Computed values

[phonons alone in r2SCAN, at 300 K] O6 Pb1 W2 (space group Fm-3m): electronic mean free path ℓ at T = 300 K calculated with r²SCAN = 14.6 nm
[phonons alone in r2SCAN, at 300 K] In3 La2 Rh4 (space group Cmce): electronic mean free path ℓ at T = 300 K calculated with r²SCAN = 4.3 nm
[phonons alone in r2SCAN, at 300 K] Be1 N2 Ti4 (space group Cmcm): electronic mean free path ℓ at T = 300 K calculated with r²SCAN = 6.1 nm
[phonons alone in r2SCAN, at 300 K] Hf2ZrC3 (space group P-3m1): electronic mean free path ℓ at T = 300 K calculated with r²SCAN = 22.9 nm
[phonons alone in r2SCAN, at 300 K] rock-salt NdSb: electronic mean free path ℓ at T = 300 K calculated with r²SCAN = 29.3 nm
[phonons alone in r2SCAN, at 300 K] Hf2CBi (space group P63/mmc): electronic mean free path ℓ at T = 300 K calculated with r²SCAN = 6.9 nm
[phonons alone in r2SCAN, at 300 K] Ga1 N4 Zr6 (space group Cmcm): electronic mean free path ℓ at T = 300 K calculated with r²SCAN = 3.2 nm